Computed values

With r2SCAN, we obtain for Ti2AuZn6 (Cmmm) a bare plasma frequency ωpl of 2.91 eV, a Fermi-surface rms average of vF of 3.34 ×10⁵ m/s, a product of electrical resistivity ρ and carrier mean free path λ of 21.7 ×10⁻¹⁶ Ω m², a min. plasma freq. of 2.15 eV, an ωp,max of 3.34 eV and a product of resistivity and electron mean free path along the most favourable axis of 15.7 ×10⁻¹⁶ Ω m².
With r2SCAN, we obtain for LaAsO3 (P21/c) (for T = 600 K) a κ_lat of 2.0 W/(m·K), a lattice thermal conductivity without isotope scattering of 2.0 W/(m·K), a lattice thermal conductivity including grain-boundary scattering (100 nm grains) of 1.7 W/(m·K), a lattice heat diffusivity of 0.77 mm²/s, an isochoric volumetric heat capacity of 2.56 MJ/(m³ K) and a heat-capacity-weighted mean anharmonic linewidth relative to frequency (%) of 4.5.
With r2SCAN, we obtain for Pd5Al2Si (Pbam) a reflectivity (450 nm) of 48 %, a reflectivity (550 nm) of 51 %, a reflectivity (633 nm) of 54 % and a reflectivity (650 nm) of 56 %.
With HSE06, we obtain for Rh on Ge's site in amorphous GeO2 (remark: this method missed its lab check; a learned potential made the glass; often inside a band) a trap level σ over sites (vertical transition -1 → -2, energies from Ev) of 0.13 eV.
Calculations on Au2AgCu (P4/mmm) with PET-MAD-S 1.6 (machine-learned potential) (remark: without LO-TO splitting) yield a maximum zone-center phonon frequency (no LO-TO splitting) of 186 cm^-1.
With r²SCAN+rVV10, we obtain for CaAg (010)/Cs2O (0001) (remark: this method failed a lab check: work of separation) a W_sep of 0.230 J/m².
With r2SCAN, we obtain for Mg2PuIrO8 (Cmmm) a m*h,∥c of 1.6 m_e, a hole effective mass along the a axis of 2.9 m_e and a mh* along b of 10 m_e.
With r²SCAN+SOC, we obtain for C14H11F6N2OP (P-1) an energy separation of the spin-split valence bands of 0.00 meV, a VB spin-splitting coefficient α of 0.00 eV Å, a CB spin splitting of 0.00 meV and a spin-splitting strength α in the conduction band of 0.00 eV Å.
Calculations on Sc5NS4 (I4/m) with r2SCAN (remark: metallic, and in good metals electrons carry most of the heat) yield a Pugh ratio (K/G) of 1.57, a P-wave velocity VP of 7.30 km/s, a shear wave velocity of 4.28 km/s, a Debye velocity of 4.75 km/s, a θD of 555 K and a κL,min of 1.4 W/(m·K).
Calculations on NiAuZn2 (P4/mmm) with r2SCAN yield a magnitude of CQ(Zn) of 0.394 MHz and a highest Zn NQR frequency of 0.118 MHz.
With r2SCAN, we obtain for Au5In (P2/m) a compression modulus of 137 GPa.
Calculations on Sr3Sb2O8 (R-3m) (-1% equibiaxial strain in (0001)) with r2SCAN yield a calculated bandgap energy of 3.36 eV.